{"formula": "CuC5N2H5I", "sg": "P-1", "xc": "r2SCAN+rVV10", "E_hull [meV/atom]": 195, "energy of cohesion [eV per atom]": 4.73, "D_calc [g/cm3]": 2.87, "E_form (SOC) [eV per atom]": -0.058}
{"formula": "LaNiAgAl5", "sg": "Imm2", "xc": "DFT-r2SCAN", "modulus of rigidity [GPa]": 58.0, "Young's modulus E [GPa]": 145, "Poisson's ratio ν": 0.25, "D_calc [g/cm3]": 5.02, "modulus of hydrostatic compression [GPa]": 95.9, "universal anisotropic index": 0.14}
{"formula": "Eu2H3Br", "sg": "P-3m1", "xc": "DFT-r2SCAN", "C11 [GPa]": 84.8, "C12 [GPa]": 27.4, "C13 [GPa]": 19.4, "C33 [GPa]": 74.4, "C44 [GPa]": 27.5, "C14 [GPa]": 11.8}
{"formula": "Sr3Ga2P4", "sg": "C2/c", "case": "lithium substituting for strontium, site 4e at 0 0.1 0.25", "xc": "DFT-HSE06", "(+/-) thermodynamic transition level above the valence band edge [eV]": 0.35, "(+/-) thermodynamic transition level below the conduction band edge [eV]": 1.43}